Q: What does PBEsol give for MoNi3 (Pmmm)?
A: The lowest optical phonon at the zone centre (negative if imaginary) is 113.7 cm⁻¹ and the electrons' mean free path at 300 K is 5.123 nm.

Q: What does MACE-MPA-0 (machine-learned potential) give for AuInS2 (R-3m)?
A: The lowest optical phonon at the zone centre (negative if imaginary) is 57.50 cm⁻¹.

Task: estimate the HSE06 result for CuAgBi (P63mc) (on the lattice of CuInBi).
Answer: lowest optical phonon at the zone centre (negative if imaginary) 21.23 cm⁻¹

Q: What does PBEsol give for CdIn2SiO6 (R3)?
A: The lowest optical phonon at the zone centre (negative if imaginary) is 97.88 cm⁻¹, the mean electronic relative permittivity is 4.735, the long-wavelength refractive index (mean over directions) is 2.176 and the birefringence (extraordinary less ordinary index) is -0.061.

Q: What does rVV10 give for NbMoS3Se (P3m1) (+0.75% uniaxial strain along [11-20])?
A: The lowest optical phonon at the zone centre (negative if imaginary) is 23.14 cm⁻¹.

Task: estimate the PET-MAD-S 1.6 (machine-learned potential) result for BiSbO4 (bismuth antimonate) (I41/a) (on the lattice of BiVO4).
Answer: lowest optical phonon at the zone centre (negative if imaginary) 26.08 cm⁻¹

Q: What does LDA+U give for AuCrO2 (P63/mmc) (remark: not the ground state)?
A: The lowest optical phonon at the zone centre (negative if imaginary) is 56.75 cm⁻¹.

Task: estimate the PBEsol result for HfPd2O6 (P-31m).
Answer: lowest optical phonon at the zone centre (negative if imaginary) 159.6 cm⁻¹

Task: estimate the HSE06 result for VWGe4 (C2/m).
Answer: lowest optical phonon at the zone centre (negative if imaginary) 144.0 cm⁻¹

Task: estimate the MACE-MPA-0 (machine-learned potential) result for CdZnIn4O8 (R3m).
Answer: lowest optical phonon at the zone centre (negative if imaginary) 76.90 cm⁻¹

Task: estimate the r²SCAN+D3(BJ) result for HfPt2Se6 (R-3).
Answer: lowest optical phonon at the zone centre (negative if imaginary) -48.77 cm⁻¹

Q: What does r2SCAN give for Hf4IrAu (P4/mmm) (+3% uniaxial strain along [001], other dimensions held)?
A: The lowest optical phonon at the zone centre (negative if imaginary) is 59.78 cm⁻¹.